Simulation summary

Task: estimate the r2SCAN meta-GGA result for Ga on Zn's site next to a vacancy of O in wurtzite ZnO (space group P63mc).
Answer: (+1/+3) level relative to the valence band maximum 0.32 eV

Task: estimate the HSE06+SOC result for BaGe (space group Cmcm).
Answer: Seebeck tensor component Saa at 300 K without doping -1 μV/K, Seebeck tensor component Saa at 600 K without doping -3 μV/K, Seebeck tensor component Saa at 900 K without doping -6 μV/K, Sb (undoped, 300 K) -63 μV/K, Sb (undoped, 600 K) -98 μV/K and Sb (undoped, 900 K) -129 μV/K

Q: What does r2SCAN meta-GGA give for TiV2Mn (space group Fm-3m, #225) (on the lattice of TiV2Mo) (remark: doubtful)?
A: The incompressibility is 110 GPa.

Q: What does r2SCAN+rVV10 give for C10H16Cl2N4 (space group C2/c, #15)?
A: The elastic constant C11 is 19.0 GPa, the elastic constant C12 is 11.1 GPa, the elastic constant C13 is 11.1 GPa, the elastic constant C22 is 17.9 GPa, the elastic constant C23 is 9.3 GPa and the elastic constant C33 is 45.5 GPa.

Task: estimate the r2SCAN with HSE06 band edges result for an Al substitutional on Ge (AlGe) in KGeH3 (space group P21/m, #11).
Answer: (0/+1) level relative to the valence band maximum 1.94 eV, donor ionization energy (0/+1) 1.18 eV, acceptor ionization energy (−1/0) 2.12 eV and (−1/0) level's depth below the conduction band minimum 0.99 eV

Task: estimate the HSE06+SOC result for CB electrons in YIn3S6 (space group P21/m, #11).
Answer: largest ratio of power factor to scattering time at 300 K 3.3 ×10¹⁰ W/(m K² s), largest ratio of power factor to scattering time at 600 K 8.3 ×10¹⁰ W/(m K² s) and largest ratio of power factor to scattering time at 900 K 13 ×10¹⁰ W/(m K² s)

Task: estimate the HSE06+SOC result for CsAuTe (space group Pmma, #51).
Answer: Seebeck tensor component Saa at 900 K without doping -647 μV/K, Sb (undoped, 900 K) -122 μV/K and intrinsic c-axis thermopower at 900 K -716 μV/K

Task: estimate the optB88-vdW result for Pd substituting for Au (6-fold site) in Ca2Au9Sn (space group C2/m) (1 in 27) (remark: doubtful: it includes the strain energy of another functional's geometry).
Answer: energy of substitution -0.40 eV

Q: What does r2SCAN+rVV10 give for Rb3CeHo3Se8 (space group R-3m, #166) (remark: 4f levels left out)?
A: The E_hull is 24 meV/atom and the calculated density is 5.31 g/cm^3.

Task: estimate the r2SCAN meta-GGA result for a self-localized electron in lapieite (CuNiSbS3) (remark: no self-trapped carrier was found).
Answer: self-trapping energy EST 0.00 eV

Task: estimate the r2SCAN+rVV10 result for C5H5NICl (space group P21/m, #11).
Answer: electron effective mass 4.70 m₀

Task: estimate the MACE-MPA-0 (machine-learned potential) result for SrGaInS4 (space group P4/nbm) (remark: without LO-TO splitting).
Answer: highest optical phonon frequency at Γ 355 cm-1